{"compound": "BaIr2O6", "space_group": "R3", "method": "DFT-r2SCAN", "root-mean-square displacement of barium along the c axis at 298 K [Å]": 0.089, "u_rms of Ba perpendicular to c at 298 K [Å]": 0.110, "root-mean-square displacement of iridium along the c axis at 298 K [Å]": 0.059, "u_rms of Ir perpendicular to c at 298 K [Å]": 0.060, "root-mean-square displacement of oxygen along the c axis at 298 K [Å]": 0.083, "u_rms of O perpendicular to c at 298 K [Å]": 0.084}
{"compound": "Tl₂PbPuSe₄", "space_group": "P2/m", "method": "r²SCAN+rVV10", "maximum integrated spin magnetization within an atomic sphere [μ_B]": 4.36}
{"compound": "Ag₂CdSnSe₂S₂", "space_group": "Fmm2", "system": "self-trapped electron polaron", "method": "r²SCAN+rVV10", "remark": "no self-trapped carrier was found", "self-trapping energy EST [eV]": 0.00}
{"compound": "Hf₄As₃P", "space_group": "P3̄m1", "method": "DFT-r2SCAN", "rigidity modulus [GPa]": 79.2, "E-modulus [GPa]": 200, "Poisson's ratio σ": 0.26, "density [g/cm3]": 10.5, "bulk modulus under hydrostatic loading [GPa]": 139, "universal anisotropy": 0.84}
{"compound": "Li3PSe3S", "space_group": "Cm", "method": "DFT-HSE06", "lowest optical-branch frequency at the BZ center (negative for an imaginary mode) [cm^-1]": 65.22}
{"compound": "Cs₃TlMn₂I₈", "space_group": "P3̄m1", "method": "r²SCAN+U+rVV10", "thallium electric field gradient (Vzz) [×10²¹ V/m²]": -4.67, "Tl quadrupolar asymmetry parameter ηQ": 0.00, "manganese electric field gradient (Vzz) [×10²¹ V/m²]": -2.92, "Mn quadrupolar asymmetry parameter ηQ": 0.00, "Mn quadrupolar coupling constant CQ (absolute value) [MHz]": 23.3, "highest pure quadrupole resonance frequency of manganese [MHz]": 7.00}
{"compound": "HfPt₄S₄Se₆", "space_group": "Cm", "method": "HISS+SOC", "computed smallest direct gap [eV]": 1.554, "hole effective mass mh* harmonically averaged over directions [m0]": 0.613}
{"compound": "Bi(TeO₃)F", "space_group": "P2₁/m", "method": "DFT-HSE06", "computed minimum direct energy gap [eV]": 4.59, "computed Eg^SOC [eV]": 4.03, "computed min. direct gap (incl. SOC) [eV]": 4.15}